chalcopyrite BeSnAs₂
functional: DFT-r2SCAN
specific heat c at T = 300 K: 0.316 kJ/(kg K)

chalcopyrite CuBS₂
functional: DFT-r2SCAN
specific heat c at T = 300 K: 0.572 kJ/(kg K)